Calculated properties

[DFT (r2SCAN)] SrPt₂AlSn (P4/nmm): plasma frequency = 4.79 eV, rms Fermi velocity = 5.74 ×10⁵ m/s, resistivity times mean free path = 12.8 ×10⁻¹⁶ Ω m², lowest plasma frequency = 3.34 eV, highest plasma frequency = 5.37 eV, resistivity times mean free path along best axis = 10.1 ×10⁻¹⁶ Ω m²
[DFT (r2SCAN)] D023 Cu₃Zn (I4/mmm): plasma frequency = 7.98 eV, rms Fermi velocity = 11.2 ×10⁵ m/s, resistivity times mean free path = 8.91 ×10⁻¹⁶ Ω m², lowest plasma frequency = 7.26 eV, highest plasma frequency = 8.32 eV, resistivity times mean free path along best axis = 8.21 ×10⁻¹⁶ Ω m²
[DFT (r2SCAN)] Ca₃Pd₂Al₃ (Pnma): plasma frequency = 2.08 eV, rms Fermi velocity = 2.84 ×10⁵ m/s, resistivity times mean free path = 34.7 ×10⁻¹⁶ Ω m², lowest plasma frequency = 1.86 eV, highest plasma frequency = 2.44 eV, resistivity times mean free path along best axis = 27.6 ×10⁻¹⁶ Ω m²
[DFT (r2SCAN)] IrPd₂Sn₄ (R3̄m): plasma frequency = 6.03 eV, rms Fermi velocity = 9.45 ×10⁵ m/s, resistivity times mean free path = 13.0 ×10⁻¹⁶ Ω m², lowest plasma frequency = 4.23 eV, highest plasma frequency = 6.75 eV, resistivity times mean free path along best axis = 10.4 ×10⁻¹⁶ Ω m²
[DFT (r2SCAN)] ordered SrAg₂Sb₀.₅As₁.₅ (P4̄m2): plasma frequency = 4.26 eV, rms Fermi velocity = 8.24 ×10⁵ m/s, resistivity times mean free path = 23.7 ×10⁻¹⁶ Ω m², lowest plasma frequency = 1.20 eV, highest plasma frequency = 5.14 eV, resistivity times mean free path along best axis = 16.5 ×10⁻¹⁶ Ω m²
[DFT (r2SCAN)] ZnAl₅ (P4/mmm): plasma frequency = 10.72 eV, rms Fermi velocity = 14.9 ×10⁵ m/s, resistivity times mean free path = 6.76 ×10⁻¹⁶ Ω m², lowest plasma frequency = 10.14 eV, highest plasma frequency = 11.01 eV, resistivity times mean free path along best axis = 6.53 ×10⁻¹⁶ Ω m²
[DFT (r2SCAN)] Y₃Ag₂ (Pbam): plasma frequency = 2.08 eV, rms Fermi velocity = 2.45 ×10⁵ m/s, resistivity times mean free path = 30.9 ×10⁻¹⁶ Ω m², lowest plasma frequency = 1.28 eV, highest plasma frequency = 2.92 eV, resistivity times mean free path along best axis = 17.0 ×10⁻¹⁶ Ω m²
[r²SCAN+rVV10] Ba₂ZnInN (P2₁/m): plasma frequency = 2.55 eV, rms Fermi velocity = 3.98 ×10⁵ m/s, resistivity times mean free path = 34.7 ×10⁻¹⁶ Ω m², lowest plasma frequency = 1.23 eV, highest plasma frequency = 3.90 eV, resistivity times mean free path along best axis = 17.2 ×10⁻¹⁶ Ω m²
[DFT (r2SCAN)] Ca₃Pd (Cmcm): plasma frequency = 2.80 eV, rms Fermi velocity = 4.14 ×10⁵ m/s, resistivity times mean free path = 27.7 ×10⁻¹⁶ Ω m², lowest plasma frequency = 2.25 eV, highest plasma frequency = 3.29 eV, resistivity times mean free path along best axis = 21.2 ×10⁻¹⁶ Ω m²
[DFT (r2SCAN)] BaZn₂GeSi (I4mm): plasma frequency = 3.50 eV, rms Fermi velocity = 8.07 ×10⁵ m/s, resistivity times mean free path = 33.9 ×10⁻¹⁶ Ω m², lowest plasma frequency = 2.83 eV, highest plasma frequency = 3.79 eV, resistivity times mean free path along best axis = 30.3 ×10⁻¹⁶ Ω m²
[DFT (r2SCAN)] LaYMg2Ni8 (R3m): plasma frequency = 3.04 eV, rms Fermi velocity = 3.05 ×10⁵ m/s, resistivity times mean free path = 17.9 ×10⁻¹⁶ Ω m², lowest plasma frequency = 2.96 eV, highest plasma frequency = 3.07 eV, resistivity times mean free path along best axis = 17.4 ×10⁻¹⁶ Ω m²